Simulation summary

hafnium oxide (HfO2) (space group No. 60); r2SCAN; calculated volume deformation potential of the minimum direct band gap -3.88 eV; bulk modulus 185 GPa; vs measured: HfO2 (PbCl2 type, Pnma): bulk modulus = 340 GPa